First-principles data

CsAgFeF6 (cesium silver iron fluoride) in Pnma
functional: hybrid DFT (HSE06)
computed least direct gap: 2.48 eV

KCu2InCl6 in R-3
functional: r²SCAN+rVV10
mean Bader basin volume (K): 20.8 Å³
mean Bader basin volume (Cu): 17.4 Å³
mean Bader basin volume (In): 13.9 Å³
mean Bader basin volume (Cl): 31.0 Å³

Sr2InRhO6 (strontium indium rhodium oxide) in P2_1/c
functional: DFT (r2SCAN)
electrons per atom (filled shells, O 2p): 5.0
band centre from the valence band top (filled shells, O 2p): -2.67 eV

Al2S2Te in I4_1md
functional: DFT (r2SCAN)
lowest optical phonon at the zone centre (negative if imaginary): 59.24 cm⁻¹
mean lattice thermal conductivity at 300 K: 5.424 W/(m K)
lattice thermal conductivity across the c axis at 300 K: 5.375 W/(m K)
lattice thermal conductivity along the c axis at 300 K: 5.521 W/(m K)
mean lattice thermal conductivity at 300 K with a single isotope of each element: 5.519 W/(m K)